First-principles data

formula	space group	theory	result
Ag2 Al1 B1 O4	I-4, no. 82	r2SCAN shifted to the HSE06 gap	index of refraction at 589 nm for light polarized perpendicular to the c-axis 2.01; index of refraction along c at a wavelength of 589 nm 1.99
C8H14CdO12	P-1	r2SCAN+rVV10 shifted to the HSE06 gap	index of refraction at 589 nm along a principal axis tilted 35° from b 1.47; principal refractive index at 589 nm (33° from a) 1.63; n(589 nm) nearly ⊥ ab 1.87
C3H8INO2	P21/c, no. 14	r2SCAN+rVV10 shifted to the HSE06 gap	b-axis refractive index at 589 nm 1.67; principal refractive index at 589 nm (36° from a) 1.68; RI at 589 nm (18° from the c axis) 1.69
Ag1 Pa1 Te3 Tl1	Cmcm, no. 63	r2SCAN+rVV10 shifted to the HSE06 gap	refractive index at 589 nm for light polarized along a 3.33; b-axis refractive index at 589 nm 3.12; index of refraction along c at a wavelength of 589 nm 3.28
Cr1 K1 P2 S2 Se5	C2, no. 5	r2SCAN+rVV10 shifted to the HSE06 gap	RI at 589 nm (3° from the c axis) 2.51; b-axis refractive index at 589 nm 2.74; refractive index (589 nm, nearly ⊥ bc plane) 2.84
Ag1 Br8 Ce1 H2	P-1, no. 2	r2SCAN+rVV10 shifted to the HSE06 gap	index of refraction at 589 nm along a principal axis tilted 5° from b 1.84; principal refractive index at 589 nm (23° from a) 2.25; n(589 nm) nearly ⊥ ab 2.29
Br6 Ce1 Mg1 Rb1	P-31c, no. 163	r2SCAN+U shifted to the HSE06 gap	index of refraction at 589 nm for light polarized perpendicular to the c-axis 1.64; index of refraction along c at a wavelength of 589 nm 1.62
As4 Ba2 Sr1	Fdd2, no. 43	r2SCAN+rVV10 shifted to the HSE06 gap	refractive index at 589 nm for light polarized along a 4.56; b-axis refractive index at 589 nm 3.34; index of refraction along c at a wavelength of 589 nm 3.21
Ba1 O5 Pd1 Tb2	P4/mbm, no. 127	r2SCAN shifted to the HSE06 gap	index of refraction at 589 nm for light polarized perpendicular to the c-axis 2.17; index of refraction along c at a wavelength of 589 nm 2.27
F6 H2 Li1 Pu1	P21/c, no. 14	r2SCAN shifted to the HSE06 gap	b-axis refractive index at 589 nm 1.46; RI at 589 nm (51° from the c axis) 1.46; principal refractive index at 589 nm (31° from a) 1.51
CdTeO4	P2/c	r2SCAN shifted to the HSE06 gap	principal refractive index at 589 nm (17° from a) 2.02; b-axis refractive index at 589 nm 2.06; RI at 589 nm (22° from the c axis) 2.09
CaFeSn(PO4)3	R3c	r2SCAN+U shifted to the HSE06 gap	index of refraction at 589 nm for light polarized perpendicular to the c-axis 1.69; index of refraction along c at a wavelength of 589 nm 1.71
As3 Ba2 Pa1	C2/m, no. 12	r2SCAN+rVV10 shifted to the HSE06 gap	RI (589 nm, ⊥ bc plane) 3.12; b-axis refractive index at 589 nm 3.26; index of refraction along c at a wavelength of 589 nm 3.05
YPdTeO6	P-31c	r2SCAN shifted to the HSE06 gap	index of refraction at 589 nm for light polarized perpendicular to the c-axis 2.42; index of refraction along c at a wavelength of 589 nm 2.08
Sr4MnRuO8	Cmmm	r2SCAN+U shifted to the HSE06 gap	refractive index at 589 nm for light polarized along a 2.45; b-axis refractive index at 589 nm 2.30; index of refraction along c at a wavelength of 589 nm 2.44
Mn1 O7 P2	P21/c, no. 14	r2SCAN+U shifted to the HSE06 gap	principal refractive index at 589 nm (7° from a) 1.94; b-axis refractive index at 589 nm 2.04; n(589 nm) nearly ⊥ ab 2.10
Ag2 Mn1 O4 Zn1	P2/m, no. 10	r2SCAN+U shifted to the HSE06 gap	RI at 589 nm (26° from the c axis) 2.90; principal refractive index at 589 nm (43° from a) 2.98; b-axis refractive index at 589 nm 3.08
CuInTeO6	P42nm	r2SCAN shifted to the HSE06 gap	index of refraction at 589 nm for light polarized perpendicular to the c-axis 3.08; index of refraction along c at a wavelength of 589 nm 2.93
La1 Lu1 O3	R-3c, no. 167	r2SCAN shifted to the HSE06 gap	index of refraction at 589 nm for light polarized perpendicular to the c-axis 2.08; index of refraction along c at a wavelength of 589 nm 1.98
Ge1 Mg1 S3	C2/m, no. 12	r2SCAN+rVV10 shifted to the HSE06 gap	refractive index (589 nm, nearly ⊥ bc plane) 2.39; b-axis refractive index at 589 nm 2.39; RI at 589 nm (3° from the c axis) 2.41
Li3 Np1 Sb2 Se6	C2/m, no. 12	r2SCAN shifted to the HSE06 gap	RI (λ = 589 nm, ⊥ ab plane) 3.44; refractive index at 589 nm for light polarized along a 3.70; b-axis refractive index at 589 nm 3.74
CmWN3	Ama2, no. 40	r2SCAN shifted to the HSE06 gap	refractive index at 589 nm for light polarized along a 2.94; b-axis refractive index at 589 nm 2.79; index of refraction along c at a wavelength of 589 nm 2.94
Cs4 Dy3 Ho1 Se8	R-3m, no. 166	r2SCAN+rVV10 shifted to the HSE06 gap	index of refraction at 589 nm for light polarized perpendicular to the c-axis 2.47; index of refraction along c at a wavelength of 589 nm 2.37
Ac2 Hg1 O2 S2	P-3m1, no. 164	r2SCAN+rVV10 shifted to the HSE06 gap	index of refraction at 589 nm for light polarized perpendicular to the c-axis 2.04; index of refraction along c at a wavelength of 589 nm 2.47